Crystal & Space group & Case & Method & Remark & Result & experimental value \\
\hline
Li2CeYSe4 & P2/m & - & r2SCAN & - & density of states effective mass for electrons 0.53 m₀; N$_C$ (300 K) 9.6e+18 cm^-3; splitting between the lowest CB and the next like-spin CB 0.05 eV; energy offset to the CBM of the other spin channel 0.09 eV; m*$_{DOS}$,h 15 m₀; N$_v$ at 300 K 1.4e+21 cm^-3 & - \\
KEuPO4 & Pnma & - & r2SCAN & - & electric field gradient (EFG) V$_{zz}$ at potassium nuclei 1.20 ×10²¹ V/m²; EFG asymmetry (K) 0.06; magnitude of C$_Q$(K) 1.75 MHz; highest ν$_{NQR}$(K) 0.874 MHz; electric field gradient (EFG) V$_{zz}$ at europium nuclei -10.8 ×10²¹ V/m²; EFG asymmetry (Eu) 0.87 & - \\
SrAg2S2 & P-3m1 & - & r2SCAN & - & dE_g/dP 23.4 meV/GPa; computed bandgap volume deformation potential α$_V$ -1.42 eV; computed a$_V$ (lowest direct gap) -1.42 eV; incompressibility K 60.7 GPa & - \\
BaSr$_2$CaPd & P4/mmm, #123 & - & r2SCAN & - & interband imaginary permittivity ε″ at 3 eV 4.1; interband imaginary permittivity ε″ at 5 eV 1.8 & - \\
ZnAlAsS & R3m, #160 & S-on-As antisite defect, in the growth that favours it most & r2SCAN with HSE06 band edges & - & formation energy for E$_F$ in the middle of the band gap 0.33 eV & - \\
Sr$_2$Au$_5$Ga$_2$ & P4/mmm, #123 & - & r2SCAN & - & cell volume per atom 21.8 Å³ per atom & - \\
manganese tetraboride (MnB$_4$) & Pnnm, #58 & neutral B vacancy, site 4g at 0.23 0.68 0, B-rich & r2SCAN & - & formation energy without structural relaxation 1.75 eV; change in total magnetization 0.3 μB & - \\
Na$_3$Dy$_3$HfS$_8$ & R$\bar{3}$m, #166 & - & r2SCAN shifted to the HSE06 gap & - & n$_o$(589 nm) 2.47; RI at 589 nm (along c) 2.25 & - \\
Nb$_4$Ru$_5$Al & P4/mmm, #123 & - & vdW-DF-cx & - & DOS near E$_F$ (about ±0.2 eV) 0.918 states/eV per atom & - \\
FePdTeO$_6$ & P4$_2$nm, #102 & - & HSE06 & - & highest Fe on-site moment magnitude within atom-centered spheres 4.02 μB; highest Pd on-site moment magnitude within atom-centered spheres 0.55 μB & - \\
Ba$_2$Ag$_5$Ga$_5$ & Amm2, #38 & - & r2SCAN & - & bandwidth of hyperbolic dispersion 0.00 eV; average interband ε₂ between 800 and 2500 nm 41 & - \\
Hf$_2$Zr$_7$C$_6$ & P1, #1 & - & PET-OMAD-S (machine-learned potential) & without LO-TO splitting & highest optical phonon frequency at Γ 593 cm^-1 & - \\
Sr$_3$NiIrO$_6$ & R$\bar{3}$c, #167 & - & r2SCAN+U & - & elastic stiffness C11 197 GPa; elastic stiffness C12 88.2 GPa; elastic stiffness C13 67.6 GPa; elastic stiffness C33 243 GPa; elastic stiffness C44 50.2 GPa; elastic stiffness C14 3.3 GPa & - \\
SnO2 & P3221 & - & r2SCAN & - & volumetric mass density 4.987 g cm⁻³; mean nearest-neighbour (NN) spacing 1.946 Å; unit cell dimension a 5.275 Å; c-axis length 6.246 Å; average distance from Sn to its 4 nearest neighbors 1.952 Å & SnO2 (P42/mnm): density 7 g/cm³ (288 to 298 K) \\
Ge$_2$SiSe$_6$ & C2/c, #15 & - & r2SCAN+rVV10 & - & electron mass in a direction 2° away from the perpendicular to the b–c plane 0.39 m₀; effective electron mass in the b direction 0.48 m₀; electron effective mass m$_e$* at 2° from c 3.6 m₀ & - \\
InVO3 & R3c & - & r2SCAN+U & - & energy of the lowest non-altermagnetic order relative to the lowest altermagnetic order -14.2 meV per magnetic atom & - \\